compound & space group & theory & remark & alloy formation enthalpy from the F$\bar{4}$3m parent compounds MgMn$_{4}$Sn and MgAu$_{4}$Sn [meV/atom] \\
\hline
MgMn2Au2Sn & Imm2 & AM05 & not the ground state; doubtful: it includes the strain energy of another functional's geometry & 72.27 \\